Cs₄Cu₂Cd₅S₈ (cesium copper cadmium sulfide) [C2, no. 5] | DFT-r2SCAN | unit cell volume (38 atoms) 1082 Å³
PaO₂(IO₃) [Pna2₁, no. 33] | DFT-r2SCAN | unit cell volume 471.0 Å³ | number of formula units Z 4 | volume per atom 16.82 Å³
Ce₂Li₂O₂TeS [Imma, no. 74] | SOGGA | unit cell volume 568.2 Å³ | number of atoms in the cell 32
KAgSO4 [P63] | DFT-r2SCAN | unit cell volume 226.4 Å³ | number of atoms in the cell 14 | volume per atom 16.17 Å³
iron [Fm-3m, no. 225] | MACE-MPA-0 (machine-learned potential) | unit cell volume 41.18 Å³ | number of atoms in the cell 4
Mg₂Ni₃As (magnesium nickel arsenide) [R-3m, no. 166] | rev-vdW-DF2 | unit cell volume (hexagonal axes) 245.7 Å³ | number of atoms in the cell 18
KNaLu2O4 [R-3m] | DFT-r2SCAN | unit cell volume (hexagonal axes) 340.8 Å³ | number of atoms in the cell 24
rock-salt zirconium nitride | DFT-PBEsol | unit cell volume 94.46 Å³ | number of formula units Z 4
In₃GaAl₃P₇ (indium gallium aluminum phosphide) [R3m, no. 160] | PET-MAD-S 1.6 (machine-learned potential) | unit cell volume (hexagonal axes) 951.2 Å³ | number of atoms in the cell 42
Ni-Cu-Ga-Al compound NiCuGaAl [F-43m, no. 216] | SCAN | unit cell volume 194.8 Å³ | number of atoms in the cell 16
W₄S₄Te₃Se [Cm, no. 8] | r²SCAN+D3(BJ) | unit cell volume 501.3 Å³ | number of formula units Z 2 | volume per atom 20.89 Å³
NaAgTe (sodium silver telluride) [P4/nmm, no. 129] | PBE+SOC | unit cell volume (6 atoms) 157.5 Å³